Simulation summary

With r2SCAN meta-GGA, we obtain for ordered Mg0.5Cd0.5SiAs2 (I-4) a 1D RMS atomic displacement (Cd, 0 K) of 4.5 pm and a 1D RMS atomic displacement (Cd, 300 K) of 12.0 pm.

Calculations on InAlP2 (I-42d) with r2SCAN meta-GGA yield a 1D RMS atomic displacement (Al, 0 K) of 5.1 pm, a 1D RMS atomic displacement (Al, 300 K) of 8.6 pm, a 1D RMS atomic displacement (P, 0 K) of 4.8 pm, a 1D RMS atomic displacement (P, 300 K) of 8.4 pm, a 1D RMS atomic displacement (In, 0 K) of 3.9 pm and a 1D RMS atomic displacement (In, 300 K) of 9.1 pm.

Calculations on Sn2P2S6 (Pc) with r2SCAN meta-GGA yield a 1D RMS atomic displacement (P, 0 K) of 4.9 pm, a 1D RMS atomic displacement (P, 300 K) of 11.4 pm, a 1D RMS atomic displacement (S, 0 K) of 5.8 pm, a 1D RMS atomic displacement (S, 300 K) of 13.5 pm, a 1D RMS atomic displacement (Sn, 0 K) of 5.0 pm and a 1D RMS atomic displacement (Sn, 300 K) of 15.6 pm.

Calculations on monoclinic Cu2SiS3 with r2SCAN meta-GGA yield a 1D RMS atomic displacement (Si, 0 K) of 4.8 pm, a 1D RMS atomic displacement (Si, 300 K) of 8.2 pm, a 1D RMS atomic displacement (S, 0 K) of 4.9 pm, a 1D RMS atomic displacement (S, 300 K) of 8.8 pm, a 1D RMS atomic displacement (Cu, 0 K) of 5.3 pm and a 1D RMS atomic displacement (Cu, 300 K) of 12.1 pm.

Calculations on BiInSe2 (R3m) with r2SCAN meta-GGA yield a 1D RMS atomic displacement (Se, 0 K) of 4.9 pm, a 1D RMS atomic displacement (Se, 300 K) of 13.1 pm, a 1D RMS atomic displacement (In, 0 K) of 5.4 pm, a 1D RMS atomic displacement (In, 300 K) of 17.0 pm, a 1D RMS atomic displacement (Bi, 0 K) of 3.9 pm and a 1D RMS atomic displacement (Bi, 300 K) of 12.8 pm.